DFT results

According to DFT-r2SCAN, LaSbO₄ (C2/c, monoclinic) (at a temperature of 600 K) has a median heat-carrier MFP of 17 nm, a v_median of heat-carrying phonons of 3.0 km/s and a median τ_ph (heat carriers) of 5.0 ps.

According to r2SCAN+rVV10, Ga₂Se₂S (I4₁md, tetragonal) (at a temperature of 300 K) has a median heat-carrier MFP of 41 nm, a v_median of heat-carrying phonons of 2.0 km/s and a median τ_ph (heat carriers) of 19 ps.

At the r2SCAN+rVV10 level, PtGeSeS₂ (C2/m, monoclinic) (at a temperature of 600 K) shows a median heat-carrier MFP of 36 nm, a v_median of heat-carrying phonons of 2.6 km/s and a median τ_ph (heat carriers) of 13 ps.

According to DFT-r2SCAN, double perovskite Ba₂CaIrO₆ (at a temperature of 600 K) has a median heat-carrier MFP of 2.4 nm, a v_median of heat-carrying phonons of 2.5 km/s and a median τ_ph (heat carriers) of 1.5 ps.

According to DFT-r2SCAN, Tm₆UO₁₂ (R3̄, rhombohedral) (at a temperature of 600 K) has a median heat-carrier MFP of 27 nm, a v_median of heat-carrying phonons of 2.6 km/s and a median τ_ph (heat carriers) of 8.4 ps.

According to DFT-r2SCAN, Ca4Ta2O9 (P21/c) (at 600 K) has a median heat-carrier MFP of 11 nm, a v_median of heat-carrying phonons of 3.1 km/s and a median τ_ph (heat carriers) of 3.5 ps.

At the r2SCAN+U+rVV10 level, VO(OH)₂ (C2/c, monoclinic) (at a temperature of 600 K) shows a median heat-carrier MFP of 11 nm, a v_median of heat-carrying phonons of 3.7 km/s and a median τ_ph (heat carriers) of 2.9 ps.

According to DFT-r2SCAN, sillenite Bi₁₂GeO₂₀ (at a temperature of 300 K) has a median heat-carrier MFP of 9.2 nm, a v_median of heat-carrying phonons of 1.6 km/s and a median τ_ph (heat carriers) of 6.0 ps.

According to DFT-r2SCAN, TaO(AsO₄) (P4/n, tetragonal) (at a temperature of 600 K) has a median heat-carrier MFP of 15 nm, a v_median of heat-carrying phonons of 2.8 km/s and a median τ_ph (heat carriers) of 5.2 ps.

According to DFT-r2SCAN, MgGaAlS4 (I-4) (at 600 K) has a median heat-carrier MFP of 43 nm, a v_median of heat-carrying phonons of 3.1 km/s and a median τ_ph (heat carriers) of 13 ps.

According to r2SCAN+rVV10, GeSi₂Se₆ (C2/c, monoclinic) (at a temperature of 600 K) has a median heat-carrier MFP of 14 nm, a v_median of heat-carrying phonons of 1.8 km/s and a median τ_ph (heat carriers) of 8.0 ps.

At the r2SCAN+rVV10 level, Ag₂CdGeTe₃Se (Cm, monoclinic) (at a temperature of 300 K) shows a median heat-carrier MFP of 7.8 nm, a v_median of heat-carrying phonons of 1.4 km/s and a median τ_ph (heat carriers) of 5.9 ps.

According to r2SCAN+rVV10, K₃PS₄ (Pnma, orthorhombic) (at a temperature of 300 K) has a median heat-carrier MFP of 8.0 nm, a v_median of heat-carrying phonons of 2.0 km/s and a median τ_ph (heat carriers) of 4.0 ps.

At the r2SCAN+rVV10 level, Ba₆PdSe₅ (C2/m, monoclinic) (at a temperature of 600 K) shows a median heat-carrier MFP of 16 nm, a v_median of heat-carrying phonons of 1.7 km/s and a median τ_ph (heat carriers) of 9.1 ps.

According to DFT-r2SCAN, Mg₃V₂O₈ (R3̄m, rhombohedral) (at a temperature of 300 K) has a median heat-carrier MFP of 32 nm, a v_median of heat-carrying phonons of 4.2 km/s and a median τ_ph (heat carriers) of 7.6 ps.

According to DFT-r2SCAN, MgZn₂N₂ (P3̄m1, trigonal) (at a temperature of 300 K) has a median heat-carrier MFP of 6.0 nm, a v_median of heat-carrying phonons of 3.8 km/s and a median τ_ph (heat carriers) of 1.7 ps.

At the r2SCAN+U level, Ba₂Ni₃O₈ (C2/m, monoclinic) (at a temperature of 600 K) shows a median heat-carrier MFP of 18 nm, a v_median of heat-carrying phonons of 2.8 km/s and a median τ_ph (heat carriers) of 6.3 ps.

At the DFT-r2SCAN level, CsCl-type FeSi (at a temperature of 600 K) shows a median heat-carrier MFP of 11 nm, a v_median of heat-carrying phonons of 3.8 km/s and a median τ_ph (heat carriers) of 2.8 ps.

According to DFT-r2SCAN, defect chalcopyrite ZnGa2S4 (I-4) (at 300 K) has a median heat-carrier MFP of 180 nm, a v_median of heat-carrying phonons of 2.9 km/s and a median τ_ph (heat carriers) of 57 ps.

According to r2SCAN+rVV10, ordered W₀.₂₅Mo₀.₇₅SeS (P3m1, trigonal) (at a temperature of 300 K) has a median heat-carrier MFP of 140 nm, a v_median of heat-carrying phonons of 3.2 km/s and a median τ_ph (heat carriers) of 34 ps.

At the DFT-r2SCAN level, Mg₃PdO₂(BO₃)₂ (C2/m, monoclinic) (at a temperature of 300 K) shows a median heat-carrier MFP of 48 nm, a v_median of heat-carrying phonons of 4.0 km/s and a median τ_ph (heat carriers) of 12 ps.

At the r2SCAN+U level, Mg₂NiWO₆ (R3, rhombohedral) (at a temperature of 300 K) shows a median heat-carrier MFP of 60 nm, a v_median of heat-carrying phonons of 3.6 km/s and a median τ_ph (heat carriers) of 15 ps.

According to DFT-r2SCAN, La₂O₂(SO₄) (C2/c, monoclinic) (at a temperature of 300 K) has a median heat-carrier MFP of 14 nm, a v_median of heat-carrying phonons of 2.5 km/s and a median τ_ph (heat carriers) of 5.9 ps.

At the DFT-r2SCAN level, BaLa2Ta2N6 (I4/mmm) (at 600 K) shows a median heat-carrier MFP of 4.1 nm, a v_median of heat-carrying phonons of 2.8 km/s and a median τ_ph (heat carriers) of 2.3 ps.